Calculated properties

With SevenNet-0 (machine-learned potential), we obtain for K2InGaTe4 [I-4] a cell volume V of 636.6 Å³ and a number of formula units Z of 2.

With r²SCAN, we obtain for Sr4Ni3PtIn4 [Pm, No. 6] a cell volume V (12 atoms) of 283.2 Å³.

With rev-vdW-DF2, we obtain for ScAuP2Se6 [P-31c] a cell volume V (Z = 2) of 479.7 Å³ and a volume per atom of 23.98 Å³.

Calculations on Sr3CaO4 [Pm-3m, No. 221] with r²SCAN yield a cell volume V of 132.0 Å³, a number of formula units Z of 1 and a volume per atom of 16.50 Å³.

With r²SCAN+rVV10, we obtain for TiMn4Ga2Sn [I4/mmm, No. 139] a cell volume V of 244.8 Å³, a number of atoms in the cell of 16 and a volume per atom of 15.30 Å³.

With PET-MAD-S 1.6 (machine-learned potential), we obtain for InAl2BP4 [R3m, No. 160] a cell volume V (hexagonal axes) of 469.1 Å³ and a number of atoms in the cell of 24.

Calculations on AgIrS2 [R-3m, No. 166] with MACE-MPA-0 (machine-learned potential) yield a cell volume V (hexagonal axes) of 245.1 Å³ and a number of atoms in the cell of 12.

Calculations on hcp Ag [P63/mmc] with r²SCAN yield a cell volume V of 34.64 Å³ and a number of atoms in the cell of 2.

Calculations on Sc3P2Se [P-3m1, No. 164] with r²SCAN yield a cell volume V (Z = 1) of 116.0 Å³ and a volume per atom of 19.33 Å³.

With HSE06+D3, we obtain for Ga7AlSe5S3 [P3m1, No. 156] a cell volume V (16 atoms) of 384.3 Å³ and a volume per atom of 24.02 Å³.

Calculations on LuRu3B2 [P6/mmm] with r²SCAN yield a cell volume V of 77.10 Å³ and a number of formula units Z of 1.

Calculations on dittmarite-type KNiPO4·H2O with r²SCAN+U yield a cell volume V of 215.0 Å³, a number of atoms in the cell of 20 and a volume per atom of 10.75 Å³.